Calculated properties

crystal	symmetry	system	functional	result
Sn₅(PO₄)₆	R3̄	-	r2SCAN meta-GGA	in-plane electron effective mass m*ab 1.8 m_e; electron m* (∥ c) 1.0 m_e
SrY2S3	P-3m1	Se substituting for S (next to 6 Y), 1 in 12	r2SCAN meta-GGA	DOS near EF (about ±0.4 eV) 0.312 states/eV per atom